DFT results

Pt2Ag3Zn4 (C2/m, monoclinic)
functional: r²SCAN
mean interband ε2 from 800 to 2500 nm: 39

AuScS2 (P2/c)
functional: r2SCAN shifted to the HSE06 gap
theoretical onset above band gap: 0.67 eV
onset of direct absorption at 10 per μm: 2.73 eV
direct absorption at 589 nm: 0.00 per μm
efficiency of an ideal solar cell 0.5 μm thick by direct absorption: 8.1 %

Ti5Si4(101) slab (P41212, tetragonal)
functional: r²SCAN
work function: 4.58 eV

Na2TlAgCl6 (R3)
functional: r2SCAN+rVV10
energy of formation: -1.37 eV per atom

Mn3SnGe2 (P6/mmm), Pb substituting for Sn, 1 in 6
functional: PBEsol+DMFT
largest lasting moment of a d shell in the paramagnet: 2.102 μB
largest instantaneous moment of a d shell: 2.707 μB

TlTmS2 (R-3m, rhombohedral)
functional: r2SCAN with spin–orbit coupling
undoped Seebeck coefficient (a, 900 K): 83 μV/K
undoped Seebeck coefficient (c, 900 K): 494 μV/K

β-NaFeO2-type LiGaSe2
functional: r²SCAN
net moment: 0.00 μB per atom

ordered Sr2.5Ca0.5Bi2 (C2/m, monoclinic)
functional: r2SCAN+rVV10
bulk modulus: 27 GPa

HfFeSi (Pnma), (001) surface, ending in Hf over Si
functional: r²SCAN
work function: 3.98 eV

Hf2InC MAX phase, 8 GPa
functional: TPSS
volume: 16.6 Å³ per atom

Mn2AsTe (P-6m2)
functional: r²SCAN
states at Fermi level with spin-orbit coupling: 0.41 per eV per atom

3R-NbS2 (R3m)
functional: r2SCAN+rVV10
energy of formation: -1.22 eV per atom
expt.: NbS2 (phase not stated): formation enthalpy -356 kJ/mol (298.15 K)